Calculated properties

Sn3Ge3N8 in R3 was studied in PET-OMat-S (machine-learned potential), where its unit cell volume (hexagonal axes) equals 570.2 Å³, its number of formula units Z equals 3 and its volume per atom equals 13.58 Å³.

Within rev-vdW-DF2, AlTe in C2/m is found to have a unit cell volume (24 atoms) of 753.3 Å³.

orthorhombic MnGeO<sub>4</sub> in Cmmm was studied in DFT-PBE (remark: not the ground state), where its unit cell volume (Z = 2) equals 115.8 Å³.

trigonal ZrHfCN in P3m1 was studied in PET-OMat-S (machine-learned potential), where its unit cell volume equals 49.54 Å³ and its number of formula units Z equals 1.

CoSnC4O4Cl3 in R3 was studied in r²SCAN+rVV10, where its unit cell volume (hexagonal axes, Z = 3) equals 755.4 Å³.

Within DFT-PBE, cubic Pd-Cd compound PdCd<sub>3</sub> in Pm-3m is found to have a unit cell volume of 76.47 Å³ and a number of atoms in the cell of 4.

Within rev-vdW-DF2, hexagonal Ba-Ca-Bi compound BaCa<sub>2</sub>Bi<sub>3</sub> in P-62m is found to have a unit cell volume of 453.0 Å³ and a number of formula units Z of 2.

orthorhombic Co-Pt-Al compound Co<sub>2</sub>PtAl in Pmmm was studied in DFT-PBEsol, where its unit cell volume (Z = 1) equals 48.94 Å³ and its volume per atom equals 12.24 Å³.

Within AM05, rhombohedral KBiSe<sub>2</sub> (potassium bismuth selenide) in R-3m is found to have a unit cell volume (hexagonal axes, 12 atoms) of 362.5 Å³.

CSi2 in P3m1 was studied in GFN1-xTB (tight binding), where its unit cell volume equals 86.00 Å³ and its number of formula units Z equals 2.

Within MACE-MPA-0 (machine-learned potential), hexagonal Mo-Ru compound MoRu<sub>2</sub> in P6<sub>3</sub>/mmc is found to have a unit cell volume of 86.36 Å³, a number of atoms in the cell of 6 and a volume per atom of 14.39 Å³.

WO3 in Pm-3m was studied in SevenNet-l3i5 (machine-learned potential), where its unit cell volume equals 57.62 Å³ and its number of atoms in the cell equals 4.

Within DFT-r2SCAN, LaAlSi2 in P-3m1 is found to have a unit cell volume (Z = 2) of 173.9 Å³.

tetragonal Hf2SiPTe2 in P-4m2 was studied in rev-vdW-DF2, where its unit cell volume (6 atoms) equals 134.9 Å³ and its volume per atom equals 22.48 Å³.

Within DFT-r2SCAN, trigonal TiO<sub>2</sub> (titanium oxide) in P3<sub>1</sub>21 is found to have a unit cell volume of 161.0 Å³, a number of atoms in the cell of 9 and a volume per atom of 17.89 Å³.

Within MACE-MPA-0+D3(BJ) (machine-learned potential), tetragonal Ba<sub>3</sub>Lu<sub>2</sub>O<sub>6</sub> (barium lutetium oxide) in I4/mmm is found to have a unit cell volume of 396.5 Å³, a number of atoms in the cell of 22 and a volume per atom of 18.02 Å³.

Within DFT-PBEsol, monoclinic In<sub>5</sub>PN<sub>2</sub>Sb<sub>2</sub> in C2/m is found to have a unit cell volume (Z = 2) of 400.1 Å³ and a volume per atom of 20.00 Å³.

rhombohedral YAlO<sub>3</sub> (yttrium aluminum oxide) in R32 was studied in DFT-r2SCAN, where its unit cell volume (hexagonal axes, Z = 6) equals 341.1 Å³.

orthorhombic GePbCSn in Pmm2 was studied in optB88-vdW, where its unit cell volume equals 99.02 Å³ and its number of atoms in the cell equals 4.

Within DFT (LDA), orthorhombic Ti-Ta-W compound TiTa<sub>2</sub>W<sub>3</sub> in Cmm2 is found to have a unit cell volume (Z = 2) of 192.6 Å³ and a volume per atom of 16.05 Å³.

La3Ga2 in I4/mmm was studied in DFT-r2SCAN, where its unit cell volume (Z = 2) equals 283.8 Å³.

orthorhombic Ta-Mo compound TaMo<sub>3</sub> in Immm was studied in DFT-PBEsol, where its unit cell volume equals 126.6 Å³ and its number of atoms in the cell equals 8.

orthorhombic SrP<sub>6</sub> (strontium phosphide) in Fddd was studied in SOGGA, where its unit cell volume equals 1079 Å³ and its number of formula units Z equals 8.

tetragonal Pd-Au-Cu compound Pd<sub>4</sub>AuCu in P4/mmm was studied in PET-OMat-S (machine-learned potential), where its unit cell volume (Z = 1) equals 90.97 Å³.

Within DFT-PBEsol, monoclinic HgZnCd<sub>3</sub>Se<sub>3</sub>Te<sub>2</sub> in Cm is found to have a unit cell volume of 583.6 Å³ and a number of formula units Z of 2.

Within Stillinger-Weber (force field), trigonal HgZnSe<sub>2</sub> (mercury zinc selenide) in P3m1 is found to have a unit cell volume of 505.7 Å³ and a number of formula units Z of 5.

orthorhombic Ta-Mo compound TaMo in Cmmm was studied in DFT-PBEsol, where its unit cell volume (4 atoms) equals 65.41 Å³.

orthorhombic Mg-Ag-Al compound MgAgAl in Cmcm was studied in DFT-r2SCAN, where its unit cell volume (Z = 8) equals 432.0 Å³ and its volume per atom equals 18.00 Å³.

CuSO4 in P21/m was studied in r²SCAN+rVV10, where its unit cell volume (12 atoms) equals 146.8 Å³ and its volume per atom equals 12.23 Å³.

tetragonal FeSe (iron selenide) in P4/nmm was studied in DFT-r2SCAN, where its unit cell volume equals 89.24 Å³ and its number of atoms in the cell equals 4.

Within r²SCAN+rVV10, orthorhombic Ta<sub>2</sub>WMoSe<sub>8</sub> (tantalum tungsten molybdenum selenide) in Imm2 is found to have a unit cell volume of 517.5 Å³, a number of formula units Z of 2 and a volume per atom of 21.56 Å³.

Within DFT-r2SCAN, CaMg11Al in C2/m is found to have a unit cell volume (Z = 2) of 612.0 Å³.